Within r2SCAN, triclinic NaAgZr2F11 (space group P-1) is found to have a cell volume of 224.1 Å³, a number of atoms in the cell of 15 and a volume per atom of 14.94 Å³.